Task: estimate the r2SCAN with HSE06 band edges result for the point defect Sn<sub>Sb</sub> in O<sub>6</sub>Sb<sub>2</sub>W (P-1, triclinic) (site 2i at 0.38 0.92 0.33, in the growth that favours it most).
Answer: defect formation energy with E<sub>F</sub> halfway between the VBM and CBM 1.65 eV

Task: estimate the r2SCAN with HSE06 band edges result for the point defect H<sub>i</sub> in copper titanium telluride Cu<sub>2</sub>TiTe<sub>3</sub> (C2/m, monoclinic) (in the growth that favours it most).
Answer: defect formation energy with E<sub>F</sub> halfway between the VBM and CBM 1.63 eV

Q: What does r2SCAN with HSE06 band edges give for Al on Mg's site in MgGa2SiAs4 (I-42m) (in the growth that favours it most)?
A: The defect formation energy with E<sub>F</sub> halfway between the VBM and CBM is 0.16 eV.

Task: estimate the r2SCAN with HSE06 band edges result for the point defect F<sub>O</sub> in Bi<sub>2</sub>GeO<sub>5</sub> (Cmc2<sub>1</sub>, orthorhombic) (site 8b at 0.1 0.17 0.41, in the growth that favours it most).
Answer: defect formation energy with E<sub>F</sub> halfway between the VBM and CBM 0.36 eV